DFT results

IrOs2Te6 [Pbca]; r2SCAN, harmonic; r2SCAN rms vibrational amplitude of Te per Cartesian direction at 298 K: 0.063 Å